First-principles data

Crystal & Space group & Case & Method & Remark & Result \\
\hline
tetragonal Al$_3$AgAs$_2$Se$_2$ & P-4m2 & absolute temperature 600 K & r2SCAN & - & a-axis lattice thermal conductivity 1.6 W/mK; LTC along the b-axis 1.6 W/mK; lattice thermal conductivity along [001] 0.45 W/mK \\
Ca2MnTaO6 & P21/m & at 600 K & r2SCAN+U & - & lattice thermal conductivity 2.8 W/mK; phonon thermal conductivity of the isotopically pure crystal 2.8 W/mK; lattice thermal conductivity at a crystallite size of 100 nm 2.5 W/mK; phonon thermal diffusivity 0.85 mm²/s; C$_V$ per unit volume 3.29 MJ/(m³ K); heat-capacity-weighted mean anharmonic linewidth relative to frequency (%) 5.1 \\
NiFeO(PO4) & Pnma & at 300 K & r2SCAN+U & - & lattice thermal conductivity 4.9 W/mK; phonon thermal conductivity of the isotopically pure crystal 4.9 W/mK; lattice thermal conductivity at a crystallite size of 100 nm 3.5 W/mK; phonon thermal diffusivity 1.9 mm²/s; C$_V$ per unit volume 2.63 MJ/(m³ K); heat-capacity-weighted mean anharmonic linewidth relative to frequency (%) 2.1 \\
trechmannite AgAsS$_2$ & - & absolute temperature 300 K & r2SCAN & - & lattice thermal conductivity 0.64 W/mK; phonon thermal conductivity of the isotopically pure crystal 0.64 W/mK; lattice thermal conductivity at a crystallite size of 100 nm 0.49 W/mK; phonon thermal diffusivity 0.37 mm²/s; C$_V$ per unit volume 1.74 MJ/(m³ K); heat-capacity-weighted mean anharmonic linewidth relative to frequency (%) 5.8 \\
monoclinic CuNbP$_2$O$_8$ & P2$_1$/m & absolute temperature 300 K & r2SCAN & - & lattice thermal conductivity 3.5 W/mK; phonon thermal conductivity of the isotopically pure crystal 3.5 W/mK; lattice thermal conductivity at a crystallite size of 100 nm 2.6 W/mK; phonon thermal diffusivity 1.6 mm²/s; C$_V$ per unit volume 2.20 MJ/(m³ K); heat-capacity-weighted mean anharmonic linewidth relative to frequency (%) 2.1 \\
tetragonal SnGeMoO$_6$ & P4$_2$nm & absolute temperature 300 K & r2SCAN & - & a-axis lattice thermal conductivity 11 W/mK; LTC along the b-axis 11 W/mK; lattice thermal conductivity along [001] 11 W/mK \\
FePS & Pmn21 & at 300 K & r2SCAN & metallic, and in good metals electrons carry most of the heat; the lattice part leaves out scattering by electrons, so may be too high & a-axis lattice thermal conductivity 40 W/mK; LTC along the b-axis 48 W/mK; lattice thermal conductivity along [001] 44 W/mK \\
rhombohedral HgMgSe$_2$ & R3m & absolute temperature 300 K & r2SCAN+rVV10 & - & a-axis lattice thermal conductivity 1.9 W/mK; LTC along the b-axis 1.9 W/mK; lattice thermal conductivity along [001] 0.88 W/mK \\
monoclinic MgSrBaSi$_2$O$_7$ & P2$_1$ & absolute temperature 600 K & r2SCAN & - & lattice thermal conductivity 1.7 W/mK; phonon thermal conductivity of the isotopically pure crystal 1.7 W/mK; lattice thermal conductivity at a crystallite size of 100 nm 1.5 W/mK; phonon thermal diffusivity 0.67 mm²/s; C$_V$ per unit volume 2.55 MJ/(m³ K); heat-capacity-weighted mean anharmonic linewidth relative to frequency (%) 5.1 \\
orthorhombic InY$_2$SbO$_7$ & Imma & absolute temperature 300 K & r2SCAN & - & a-axis lattice thermal conductivity 2.7 W/mK; LTC along the b-axis 3.0 W/mK; lattice thermal conductivity along [001] 2.3 W/mK \\
monoclinic Ag$_2$TeO$_5$ & Cc & absolute temperature 300 K & r2SCAN & - & lattice thermal conductivity 1.5 W/mK; phonon thermal conductivity of the isotopically pure crystal 1.5 W/mK; lattice thermal conductivity at a crystallite size of 100 nm 1.3 W/mK; phonon thermal diffusivity 0.61 mm²/s; C$_V$ per unit volume 2.40 MJ/(m³ K); heat-capacity-weighted mean anharmonic linewidth relative to frequency (%) 3.9 \\
monoclinic Ta$_2$MnZn$_2$O$_8$ & C2/c & absolute temperature 600 K & r2SCAN+U & - & lattice thermal conductivity 2.3 W/mK; phonon thermal conductivity of the isotopically pure crystal 2.3 W/mK; lattice thermal conductivity at a crystallite size of 100 nm 2.0 W/mK; phonon thermal diffusivity 0.69 mm²/s; C$_V$ per unit volume 3.33 MJ/(m³ K); heat-capacity-weighted mean anharmonic linewidth relative to frequency (%) 5.7 \\
orthorhombic CdCsP$_3$O$_9$ & Pnma & absolute temperature 300 K & r2SCAN & - & a-axis lattice thermal conductivity 0.63 W/mK \\
monoclinic Al$_2$MnSe$_2$S$_2$ & C2 & absolute temperature 300 K & r2SCAN & - & lattice thermal conductivity 8.0 W/mK; phonon thermal conductivity of the isotopically pure crystal 8.2 W/mK; lattice thermal conductivity at a crystallite size of 100 nm 3.9 W/mK; phonon thermal diffusivity 5.2 mm²/s; C$_V$ per unit volume 1.56 MJ/(m³ K); heat-capacity-weighted mean anharmonic linewidth relative to frequency (%) 0.90 \\
tetragonal Sn$_2$InSe$_4$ & I-42d & absolute temperature 300 K & r2SCAN+rVV10 & metallic, and in good metals electrons carry most of the heat; the lattice part leaves out scattering by electrons, so may be too high & lattice thermal conductivity 0.66 W/mK; phonon thermal conductivity of the isotopically pure crystal 0.66 W/mK; lattice thermal conductivity at a crystallite size of 100 nm 0.56 W/mK; phonon thermal diffusivity 0.46 mm²/s; C$_V$ per unit volume 1.44 MJ/(m³ K); heat-capacity-weighted mean anharmonic linewidth relative to frequency (%) 4.7 \\
rhombohedral InNaS$_2$ & R-3m & absolute temperature 300 K & r2SCAN & - & lattice thermal conductivity 2.9 W/mK; phonon thermal conductivity of the isotopically pure crystal 2.9 W/mK; lattice thermal conductivity at a crystallite size of 100 nm 2.2 W/mK; phonon thermal diffusivity 1.6 mm²/s; C$_V$ per unit volume 1.84 MJ/(m³ K); heat-capacity-weighted mean anharmonic linewidth relative to frequency (%) 3.7 \\
rhombohedral AlSiS & R-3m & absolute temperature 300 K & r2SCAN+rVV10 & - & lattice thermal conductivity 29 W/mK; phonon thermal conductivity of the isotopically pure crystal 30 W/mK; lattice thermal conductivity at a crystallite size of 100 nm 15 W/mK; phonon thermal diffusivity 18 mm²/s; C$_V$ per unit volume 1.60 MJ/(m³ K); heat-capacity-weighted mean anharmonic linewidth relative to frequency (%) 0.52 \\
SrYCuS3 & P21/m & at 300 K & r2SCAN & - & a-axis lattice thermal conductivity 1.9 W/mK; LTC along the b-axis 3.2 W/mK; lattice thermal conductivity along [001] 1.9 W/mK \\
Ba2PN3 & P-1 & at 600 K & r2SCAN & - & lattice thermal conductivity 1.1 W/mK; phonon thermal conductivity of the isotopically pure crystal 1.1 W/mK; lattice thermal conductivity at a crystallite size of 100 nm 1.0 W/mK; phonon thermal diffusivity 0.51 mm²/s; C$_V$ per unit volume 2.19 MJ/(m³ K); heat-capacity-weighted mean anharmonic linewidth relative to frequency (%) 6.8 \\
tetragonal In$_3$AgAs$_2$S$_2$ & P-4m2 & absolute temperature 300 K & r2SCAN+rVV10 & - & a-axis lattice thermal conductivity 2.3 W/mK; LTC along the b-axis 2.3 W/mK; lattice thermal conductivity along [001] 0.64 W/mK \\
CaHfSi2O7 & C2 & at 300 K & r2SCAN & - & lattice thermal conductivity 3.0 W/mK; phonon thermal conductivity of the isotopically pure crystal 3.0 W/mK; lattice thermal conductivity at a crystallite size of 100 nm 2.4 W/mK; phonon thermal diffusivity 1.3 mm²/s; C$_V$ per unit volume 2.27 MJ/(m³ K); heat-capacity-weighted mean anharmonic linewidth relative to frequency (%) 3.8 \\
Sr2CaSnSe4 & P2/m & at 600 K & r2SCAN+rVV10 & - & a-axis lattice thermal conductivity 1.2 W/mK; LTC along the b-axis 1.4 W/mK; lattice thermal conductivity along [001] 1.2 W/mK \\
GaAsO4 & I41md & at 600 K & r2SCAN & - & lattice thermal conductivity 6.9 W/mK; phonon thermal conductivity of the isotopically pure crystal 6.9 W/mK; lattice thermal conductivity at a crystallite size of 100 nm 5.4 W/mK; phonon thermal diffusivity 1.8 mm²/s; C$_V$ per unit volume 3.91 MJ/(m³ K); heat-capacity-weighted mean anharmonic linewidth relative to frequency (%) 3.6 \\
Sr6CdSn(BO3)6 & R-3 & at 300 K & r2SCAN & - & a-axis lattice thermal conductivity 1.7 W/mK; LTC along the b-axis 1.7 W/mK; lattice thermal conductivity along [001] 2.1 W/mK \\